| Formula | Space group | Method | Optical birefringence at λ = 589 nm (provided ħω is below the direct bandgap) | Index of refraction at λ = 589 nm (if hν is below the direct bandgap) |
|---|---|---|---|---|
| CaYCrTcO6 | #4 | r²SCAN+U with independent particles and r²SCAN+U's gap, at 589 nm | 0.074 | 2.62 |